Simulation summary

amorphous Ga0.54In0.26Zn0.2O1.4 by r²SCAN+rVV10 (remark: a learned potential made the glass; this method failed its lab check; its conductivities tend to be low) → κ at 300 K in the Allen-Feldman model 0.794 W/m·K, thermal diffusivity D at T = 300 K 0.312 mm²/s